Calculated properties

Compound	Space group	Case	Theory	Result
Y6AgAu5	Cmmm	-	DFT (r2SCAN)	Bader partial charge averaged over Y sites 1.71 e; Bader partial charge averaged over Ag sites -1.26 e; Bader partial charge averaged over Au sites -1.80 e
MnNiPtZn	I-4m2	-	r²SCAN + SOC	magnetocrystalline anisotropy energy per unit volume 3.48 MJ/m³; magneto-crystalline anisotropy energy E_MCA 1.1 meV per magnetic atom
tetragonal Ga2V5Si	I4/mcm, no. 140	-	DFT (r2SCAN)	n(V 3d) per atom summed over filled states 4.0; occupied V 3d band centre relative to EF -1.70 eV; n(Ga 4s) per atom summed over filled states 1.1; occupied Ga 4s band centre relative to EF -7.20 eV; n(Ga 4p) per atom summed over filled states 2.5; occupied Ga 4p band centre relative to EF -3.25 eV
rutile GeO2	P42/mnm	Ga on Ge's site	hybrid DFT (HSE06)	total spin moment for q = 0 1 μ_B; total spin moment for q = -1 0 μ_B